Formula & Space group & Method & Remark & Result \\
\hline
RbKMg2P2 & P4mm & r²SCAN+rVV10 & - & cell volume 153.1 Å³; number of formula units Z 1 \\
Ni2RuMgC & P4/mmm, No. 123 & GGA-PBEsol & - & cell volume (Z = 1) 57.04 Å³ \\
Bi2Se2S & R-3m, No. 166 & r²SCAN+rVV10 & - & unit cell volume (hexagonal axes, Z = 3) 420.9 Å³; volume per atom 28.06 Å³ \\
Mo3Ta3C5N & P2, No. 3 & PET-OMAD-S (machine-learned potential) & - & volume of the unit cell (12 atoms) 127.4 Å³ \\
TaVPt2Al2 & P-4m2 & vdW-DF3-opt2 & - & unit cell volume (6 atoms) 105.3 Å³; volume per atom 17.55 Å³ \\
CuY2P2 & P6_3/mmc, No. 194 & r²SCAN & - & cell volume (10 atoms) 194.2 Å³; volume per atom 19.42 Å³ \\
rock-salt CaS & Fm-3m & r²SCAN+rVV10 & - & unit cell volume 183.2 Å³; number of formula units Z 4 \\
IrTa & Pnma, No. 62 & r²SCAN & - & volume of the conventional unit cell (Z = 4) 130.0 Å³ \\
β-PtI2 & P21/c & GGA-PBEsol & - & unit cell volume 381.8 Å³; number of atoms in the cell 12 \\
C16H13NO5S2Se & P2_1, No. 4 & r²SCAN+rVV10 & - & unit cell volume (76 atoms) 772.9 Å³ \\
CSi5 & Amm2 & r²SCAN & - & unit-cell volume 400.7 Å³; number of formula units Z 4 \\
CuCo2Ru & C2/m, No. 12 & SevenNet-0 (machine-learned potential) & not the ground state & unit-cell volume (Z = 2) 96.12 Å³ \\